Calculated properties

## SbSe2 in C2/m, No. 12
r²SCAN+rVV10, harmonic, at constant volume results
harmonic heat capacity CV at 298 K (r2SCAN): 72.3 J/(mol K)

## LiMg2Si4N7 in P21
r²SCAN, harmonic, at constant volume results
harmonic heat capacity CV at 298 K (r2SCAN): 204 J/(mol K)

## SnPtO4 in I41md, No. 109
r²SCAN, harmonic, at constant volume results
harmonic heat capacity CV at 298 K (r2SCAN): 108.0 J/(mol K)

## diphosphorus pentoxide (P2O5) in C2, No. 5
r²SCAN+rVV10, harmonic, at constant volume results
harmonic heat capacity CV at 298 K (r2SCAN): 104.3 J/(mol K)
experimental value: P4O10 (hexagonal, R3c): heat capacity 211.71 J/(mol K) (298.15 K)

## lead metaniobate (PbNb2O6) in Pbcn, No. 60
r²SCAN, harmonic, at constant volume results
harmonic heat capacity CV at 298 K (r2SCAN): 174.6 J/(mol K)

## Ti2Os4ZnSi in R-3m, element: Zn
r²SCAN, harmonic, at constant volume results
harmonic heat capacity CV at 298 K (r2SCAN): 183.2 J/(mol K)

## β1-NiZn in P4/mmm
r²SCAN, harmonic, at constant volume results
harmonic heat capacity CV at 298 K (r2SCAN): 46.6 J/(mol K)

## SnIn4S4 in Pa-3, No. 205
r²SCAN, harmonic, at constant volume results
harmonic heat capacity CV at 298 K (r2SCAN): 208.8 J/(mol K)

## wurtzite AlN in P63mc
r²SCAN, harmonic, at constant volume results
harmonic heat capacity CV at 298 K (r2SCAN): 29.6 J/(mol K)
experimental value: heat capacity 30.2 J/(mol K) (300 K, tabulated as constant-volume specific heat)

## Ga2Be2O5 in Ima2, No. 46
r²SCAN, harmonic, at constant volume results
harmonic heat capacity CV at 298 K (r2SCAN): 146.7 J/(mol K)

## Ti2ZnN3 in R3m, No. 160
r²SCAN, harmonic, at constant volume results
harmonic heat capacity CV at 298 K (r2SCAN): 114.6 J/(mol K)

## D88 Zr5Si3
r²SCAN, harmonic, at constant volume results
harmonic heat capacity CV at 298 K (r2SCAN): 180.8 J/(mol K)

## RhYO3 in Pnma, No. 62
r²SCAN, harmonic, at constant volume results
harmonic heat capacity CV at 298 K (r2SCAN): 96.0 J/(mol K)

## Bi2Sr4O in I4mm, No. 107
r²SCAN+rVV10, harmonic, at constant volume results
harmonic heat capacity CV at 298 K (r2SCAN): 168.0 J/(mol K)

## ilmenite-type lithium niobate (LiNbO3) in R-3, No. 148
r²SCAN, harmonic, at constant volume results
harmonic heat capacity CV at 298 K (r2SCAN): 94.5 J/(mol K)
experimental value: LiNbO3 (R3c): heat capacity 93 J/(mol K) (single crystal, congruent composition)

## cubic magnesium germanide (Mg2Ge)
r²SCAN, harmonic, at constant volume results
harmonic heat capacity CV at 298 K (r2SCAN): 69.0 J/(mol K)
experimental value: heat capacity 16.62 cal/(mol K) (298 K)

## germanium disulfide (GeS2) in P42/nmc, No. 137
r²SCAN+D4, harmonic, at constant volume results
harmonic heat capacity CV at 298 K (r2SCAN): 65.4 J/(mol K)
experimental value: GeS2 (phase not stated): heat capacity 15.702 cal/(mol K) (298 K)

## CuSbSe in Pmn21, No. 31
r²SCAN, harmonic, at constant volume results
harmonic heat capacity CV at 298 K (r2SCAN): 72.3 J/(mol K)

## In2Pt8P in P4/mmm, No. 123
r²SCAN, harmonic, at constant volume results
harmonic heat capacity CV at 298 K (r2SCAN): 264 J/(mol K)

## Os11IrSi12 in P3
r²SCAN, harmonic, at constant volume results
harmonic heat capacity CV at 298 K (r2SCAN): 521 J/(mol K)

## TiGa4O8 in C2/m, No. 12
r²SCAN, harmonic, at constant volume results
harmonic heat capacity CV at 298 K (r2SCAN): 237 J/(mol K)

## Ti6RhGa5 in Immm
r²SCAN, harmonic, at constant volume results
harmonic heat capacity CV at 298 K (r2SCAN): 278 J/(mol K)

## BiIn4P3 in Amm2, No. 38
r²SCAN+rVV10, harmonic, at constant volume results
harmonic heat capacity CV at 298 K (r2SCAN): 185.6 J/(mol K)

## Zn2MgN2 in P-3m1, No. 164
r²SCAN, harmonic, at constant volume results
harmonic heat capacity CV at 298 K (r2SCAN): 102.0 J/(mol K)